| Crystal | Symmetry | Case | Functional | Remark | Magnetic moment [μB per atom] |
|---|---|---|---|---|---|
| ScCr6Ge6 | Amm2 | - | r2SCAN | - | 0.0 |
| TlCr2SnO8 | C2/m | - | r2SCAN+U | - | 0.1 |
| CrCo2Rh | I-4m2 | - | r2SCAN | - | 0.2 |
| Ti2GaSi | Amm2 | - | r2SCAN | - | 0.0 |
| LaFeRuSi2 | I-4m2 | - | r2SCAN | - | 0.0 |
| CuCd2BSe4 | I-4 | - | HSE06 | - | 0.0 |
| AuCu3-type YPd3 | - | - | PBE+D3 | - | 0.0 |
| Tl2MnTe2 | Ibam | - | r2SCAN+rVV10 | - | 0.0 |
| Fe2Ni3Rh | Cmmm | - | r2SCAN | - | 1.5 |
| TaNb5C6 | C2/m | - | r2SCAN | - | 0.0 |
| Y2CoRuGa2 | Pmc21 | - | r2SCAN | - | 0.0 |
| BaLaNiRuO6 | I-4 | (100) surface, 11.1 Å film | HSE06 | doubtful: two programs disagree under PBEsol | 0.5 |
| CrOF2 | P4/mmm | - | LDA | not the ground state | 0.5 |
| BaLa2FeS5 | I4/mcm | - | r2SCAN | - | 0.0 |
| VSn2PtSe8 | P3m1 | +1.6% uniaxial strain along [0001] | MS-PBEl | - | 0.1 |
| Cr2CoB2 | Immm | - | r2SCAN | - | 0.0 |